Cu2InAlSe4 (space group I-4) | SevenNet-l3i5+D3(BJ) (machine-learned potential) | volume of the unit cell: 365.4 Å³ | number of atoms in the cell: 16
Co₁₅IrPt₅₆ (space group C2/m, No. 12) | r2SCAN meta-GGA | unit cell volume (144 atoms): 2105 Å³ | volume per atom: 14.62 Å³
famatinite-type Ga₃AlAs₄ | r2SCAN meta-GGA | unit-cell volume: 364.5 Å³ | number of formula units Z: 2
Cs₂TlBiSe₃ (space group P2₁3, No. 198) | r2SCAN+rVV10 | unit cell volume (28 atoms): 1049 Å³